At the r2SCAN meta-GGA level, Pd replacing Cu in Pt2CuZn in P4/mmm (1 in every 8 substituted) shows a substitution energy of 0.52 eV. According to HSE06 hybrid DFT, Ag replacing Mg in Mg2YPt9 in P4/mmm (1 in every 4 substituted) (remark: doubtful: it includes the strain energy of another functional's geometry) has a substitution energy of 2.92 eV. At the HSE06 hybrid DFT level, Ru replacing Ta in MgTa2O6 (magnesium tantalate) in P42/mnm (1 in every 8 substituted) (remark: doubtful: it includes the strain energy of another functional's geometry) shows a substitution energy of 7.63 eV. At the DFT (PBEsol) level, Mg replacing Al (site 1 of 3) in Ga3Al3P5Sb in Cm (1 in every 9 substituted) (remark: doubtful: it relaxed to a cell whose proportions differ from the given one's by over 8%) shows a substitution energy of 0.59 eV. At the MACE-MPA-0 (machine-learned potential) level, W replacing Mo in Mo6GaSi in Pm-3 (1 in every 24 substituted) shows a substitution energy of 0.29 eV. According to DFT (PBEsol), Fe substituting for Co in CoPtO4 in I41md (1 in 4) (remark: doubtful) has a substitution energy of -1.00 eV. According to r2SCAN-L, Zr replacing Ti in TiW2 in Fd-3m (1 in every 8 substituted) has a substitution energy of -0.52 eV. According to DFT-LDA, I replacing S (site 4 of 6) in a sheet of Sb3AsS6 (1 in every 18 substituted) (remark: doubtful: it includes the strain energy of another functional's geometry) has a substitution energy of 0.39 eV. At the AM05 level, I replacing Te in MgPtTe in F-43m (1 in every 8 substituted) (remark: doubtful: it includes the strain energy of another functional's geometry) shows a substitution energy of 1.53 eV. According to DFT (PBEsol), Ir substituting for In (site 2 of 2) in γ-InSe in R3m (1 in 14) (remark: doubtful: it includes the strain energy of another functional's geometry) has a substitution energy of 3.17 eV. According to DFT (PBEsol), Sn replacing In (next to 3 As and 1 P) in In2Ga3PAs4 in Cm (1 in every 6 substituted) (remark: doubtful) has a substitution energy of 0.88 eV. At the DFT (PBEsol) level, Na replacing Bi in rhombohedral double perovskite Ba2BiTaO6 (1 in every 4 substituted) (remark: doubtful) shows a substitution energy of 0.58 eV. At the DFT (PBEsol) level, Se replacing O in BaBi2O6 in P-31m (1 in every 18 substituted) shows a substitution energy of 2.05 eV. According to PET-OMat-S (machine-learned potential), Sb substituting for Nb in C15 NbCo2 in Fd-3m (1 in 8) has a substitution energy of 0.51 eV. According to vdW-DF-cx, Ta substituting for Sc in Sc2C in P-3m1 (1 in 18) (remark: doubtful: it includes the strain energy of another functional's geometry) has a substitution energy of 0.16 eV. According to HSE06 hybrid DFT, Hf replacing Ti (3-fold site) in Ti3C2Si in P63/mmc (1 in every 24 substituted) (remark: doubtful: it includes the strain energy of another functional's geometry) has a substitution energy of 0.38 eV. At the HSE06 hybrid DFT level, Sb replacing Te (site 4 of 4) in HgZn3Te4 in P1 (1 in every 16 substituted) shows a substitution energy of 1.80 eV. According to rVV10, I replacing Se (6-fold site) in Bi3Se4 in R-3m (1 in every 16 substituted) has a substitution energy of 0.52 eV. According to DFT-LDA, Pb replacing As in As2O3 (arsenic(III) oxide) in C2 (1 in every 12 substituted) (remark: doubtful: it includes the strain energy of another functional's geometry) has a substitution energy of 1.51 eV. According to SG4, Sn replacing Si (4-fold site) in CoPdGe2Si2 in R3m (1 in every 8 substituted) (remark: doubtful: it includes the strain energy of another functional's geometry) has a substitution energy of 0.54 eV. At the optB86b-vdW level, In replacing Hg (site 2 of 2) in CdHg3Zn4Te8 in Pmm2 (1 in every 6 substituted) (remark: doubtful: it includes the strain energy of another functional's geometry) shows a substitution energy of 0.14 eV. At the vdW-DF3-opt1 level, Mo replacing Nb in NbGe2 (niobium digermanide) in P3212 (1 in every 9 substituted) (remark: doubtful: it includes the strain energy of another functional's geometry) shows a substitution energy of 0.78 eV. According to HSE06 hybrid DFT, Zn replacing Si in CaLa2Si2 in P4/mbm (1 in every 12 substituted) has a substitution energy of 1.49 eV. At the r2SCAN meta-GGA level, Bi replacing P in TaP (tantalum phosphide) in I41md (1 in every 18 substituted) shows a substitution energy of 4.57 eV.